## rhombohedral Ca6N14Ta7 (space group R-3), (2-1-13) slab
DFT (r2SCAN) results
surface formation energy: 1.24 J/m2

## monoclinic BiRhSb (space group P2_1/c), (010) slab
DFT (r2SCAN) results
surface formation energy: 0.90 J/m2